r2SCAN+U gives SrCa3Mn2O8 in P4mm a formation energy of -2.76 eV atom⁻¹.
LDA+SOC predicts that GeC<sub>7</sub> in P-43m (remark: doubtful: it includes the strain energy of another functional's geometry) has a formation energy of 0.74 eV atom⁻¹.
HSE gives GaCoSc<sub>2</sub>Ge in C2/m a formation energy of -0.61 eV atom⁻¹.
HSE predicts that Mo<sub>2</sub>LaTlO<sub>8</sub> in I-4 has a formation energy of -2.24 eV atom⁻¹.
r2SCAN+U+rVV10 predicts that orthorhombic Ti$_2$I$_5$Br in #38 has a formation energy of -0.99 eV atom⁻¹.
r²SCAN gives Sc2Zr2Tl4C3 in R-3m a formation energy of -0.59 eV atom⁻¹.
r²SCAN gives ordered CoSn<sub>0.5</sub>Ge<sub>0.5</sub> in P2<sub>1</sub>/c a formation energy of 0.03 eV atom⁻¹.
r²SCAN gives GaLaSr<sub>2</sub>S<sub>5</sub> in Pnma a formation energy of -2.03 eV atom⁻¹.
GGA-PBE gives Mn<sub>3</sub>B<sub>4</sub> in Immm a formation energy of -0.40 eV atom⁻¹. As measured, it has a formation enthalpy of -236.4 kJ/mol, or -0.35 eV/atom (orthorhombic, 298 K).
r2SCAN+rVV10 gives SrLaAgS3 in C2/m a formation energy of -1.89 eV atom⁻¹.
r2SCAN+rVV10 gives silver antimony selenide in C2/c a formation energy of -0.23 eV atom⁻¹. Measurements on AgSbSe2 (Fm-3m) find a formation enthalpy of -91 kJ/mol (298 K, EMF).
r2SCAN+rVV10 gives Zr<sub>5</sub>Se<sub>8</sub> in Cm a formation energy of -1.51 eV atom⁻¹.